First-principles data

Crystal; Symmetry; Method; Reflectance (450 nm) [%]; Reflectance (550 nm) [%]; Reflectance (633 nm) [%]; Reflectance (650 nm) [%]
PtSbP; P2_1/c; DFT-r2SCAN; 54; 53; 52; 52